Calculated properties

We ran r2SCAN+rVV10 on beta-gallium(II) sulfide and found that its specific heat capacity at room temperature is 0.440 J/(g K). When La$_3$RuAu in Pnma is calculated with r2SCAN meta-GGA, the La 5d orbital occupancy per atom is 2.1, the normalized first moment of the occupied La 5d projected density of states about E$_F$ is -1.89 eV, the La 4f orbital occupancy per atom is 0.2, the normalized first moment of the occupied La 4f projected density of states about E$_F$ is -1.90 eV, the Ru 4d orbital occupancy per atom is 7.4 and the normalized first moment of the occupied Ru 4d projected density of states about E$_F$ is -2.30 eV.